Calculated properties

[r²SCAN] LaTc₂Al₂B in #123: energy above hull (E_hull) = 1 meV atom⁻¹, cohesive energy per atom = 5.48 eV/atom, N(EF) = 0.54 per eV per atom, Sommerfeld constant without mass enhancement = 7.68 mJ/(mol K²), D_calc = 6.37 g/cm³